Computed values

| formula | space group | method | absorption of a small sphere in water (400 to 700 nm) [μm²/μm³] | absorption of a small sphere in water (700 to 1350 nm) [μm²/μm³] |
|---|---|---|---|---|
| HfNi4Pd | No. 216 | r²SCAN | 17 | 3.4 |